PET-OMAD-S (machine-learned potential) run on Sn2Ge3SeTe4 in R3m finished: volume of the unit cell (hexagonal axes) = 810.0 Å³, number of formula units Z = 3
PW91 run on In2AlN3 in I-4m2 finished: cell volume = 167.6 Å³, number of formula units Z = 2, volume per atom = 13.97 Å³
r2SCAN-L run on LaPd4Ga in Cmmm finished: unit-cell volume (12 atoms) = 221.2 Å³, volume per atom = 18.44 Å³
r2SCAN+rVV10 run on Na3LuI6 in P-31c finished: unit cell volume = 751.2 Å³, number of formula units Z = 2, volume per atom = 37.56 Å³